O12ScY7 (C2/c) by DFT-HSE06 -> electronic permittivity 3.56, refractive index 1.89, birefringence 0.003, reflectance below the gap 0.094, electronic polarisability 31.9 Å³ per formula unit
BaIrNa (R-3m) by DFT-r2SCAN -> states at the Fermi level 0.65 per eV per atom
Na2BaAg2Sb2 (R-3m) by r²SCAN+rVV10 shifted to the HSE06 gap -> theoretical onset above band gap 0.53 eV, onset of direct absorption at 10 per μm 1.75 eV, direct absorption at 589 nm 28 per μm, efficiency of an ideal solar cell 0.5 μm thick by direct absorption 3.6 %
Ca8AsP5 (I-4) by DFT-r2SCAN -> shear modulus 27.4 GPa, Young's modulus 70.0 GPa, Poisson ratio 0.28, density 2.73 g/cm³, hydrostatic bulk modulus 52.0 GPa, universal anisotropy index 0.48
BaBiIO2 (Cmcm) by DFT-r2SCAN -> static dielectric constant 11.9
Cr23C6-type Al3B6Ni20 by DFT-r2SCAN -> mean phonon frequency (Ni) 223 cm-1, mean phonon frequency (Al) 268 cm-1, mean phonon frequency (B) 519 cm-1
CdZn4S5 (R3m) by HISS -> lowest optical phonon at the zone centre (negative if imaginary) 41.11 cm⁻¹
C12H14N2O3S (P-1) by r²SCAN+SOC -> r2SCAN gap with the coupling 3.44 eV
CdHg2MgSe4 (R3m) by DFT-PBEsol -> bulk modulus 50 GPa
C2GeSc6Si (Fm-3m), biaxial ε∥ = +1.6%, (001) plane by DFT-r2SCAN -> lowest optical phonon at the zone centre (negative if imaginary) 74.52 cm⁻¹
CrIr2Ag (P4/mmm) by DFT-r2SCAN -> largest atomic moment 3.13 μB, magnetisation 0.15 T, size of the spin polarisation at Fermi level 21 %, lead of parallel spins over the best other order -131 meV per magnetic atom
AgAuIrLa2 (P4/nmm) by DFT-r2SCAN -> mean Bader charge (La) 1.49 e, mean Bader charge (Ir) -1.70 e, mean Bader charge (Ag) -0.15 e, mean Bader charge (Au) -1.13 e
Sr3Ga4Sn4 (Immm) by DFT-r2SCAN -> mean interband ε2 from 800 to 2500 nm 22
BiGe2La6Se3 (C2/m) by r²SCAN+rVV10 -> band centre from the Fermi level (filled shells, Ge 4p) -1.20 eV, electrons per atom (filled shells, Bi 6s) 1.5, band centre from the Fermi level (filled shells, Bi 6s) -10.62 eV, electrons per atom (filled shells, Bi 6p) 3.6, band centre from the Fermi level (filled shells, Bi 6p) -2.05 eV, electrons per atom (filled shells, Se 4p) 4.6
K2MgP2S6 (P21/c) by r²SCAN+rVV10 -> field gradient Vzz (K) -1.16 ×10²¹ V/m², field gradient's asymmetry (K) 0.26, quadrupole coupling size (K) 1.69 MHz, highest NQR line (K) 0.855 MHz, field gradient Vzz (Mg) 0.51 ×10²¹ V/m², field gradient's asymmetry (Mg) 0.37
CoPdGe2Si2 (R3m), (11-20) surface, 5.9 Å film by SG4 (remark: doubtful: it includes the strain energy of another functional's geometry) -> surface energy 1.34 J/m2
KMnRbSSe2 (C2/m) by r²SCAN+rVV10 -> distance to the next valence band of its spin 0.00 eV
Ag2PdCr2S6 (C2/m) by DFT-r2SCAN -> distance to the next valence band of its spin 0.03 eV
SiSn (Fmmm), neutral lithium in an interstitial position, 48-atom simulation cell, Si-rich chemical potentials by DFT-PBEsol -> formation energy -0.39 eV
PtRuO4 (Cmmm) by DFT-r2SCAN -> elastic constant (C11) 508 GPa, elastic constant (C12) 42.7 GPa, elastic constant (C13) 194 GPa, elastic constant (C22) 512 GPa, elastic constant (C23) 178 GPa, elastic constant (C33) 570 GPa
CoFe3La2Si4 (P-4m2) by DFT-r2SCAN -> mean spins with what they induce (Co) 1.01 μB
Te (Pm-3m), pressure: 1.5 GPa by AM05 -> theoretical band gap 0.00 eV [measured: Te (hexagonal, P3121) at ambient pressure: band gap = 0.33 eV]
Fe2InTh2 (Cmmm) by DFT-r2SCAN -> magnetic moment 0.00 μB/atom
Pm-3m Ti3InN(100) on top of Fm-3m SrO(100) by r²SCAN+rVV10 (remark: this method failed a lab check: work of separation) -> work of separation 1.12 J/m²